{"compound": "monoclinic As2GaSe3Y6", "space_group": "C2/m", "method": "r2SCAN", "L* (CIELAB colour)": 59, "colour parameter a*": 4, "b* coordinate in CIELAB colour space": -4, "C*": 5}